Calculated properties

## Li29MgZnO(CN2)15(NH2) [Cm]
r²SCAN+rVV10 results
bulk modulus: 51 GPa

## AlSnCu [Ima2]
PET-OMat-S (machine-learned potential) results
energy of formation: 0.01 eV per atom

## (10-11)-oriented ilmenite-type ZnGeO3 surface [R-3], t_film = 16.5 Å
r2SCAN meta-GGA results
surface electron affinity: 4.89 eV

## ScMg4 [I4/m]
r2SCAN meta-GGA results
interband ε2 (3 eV): 11
interband ε2 (5 eV): 2.0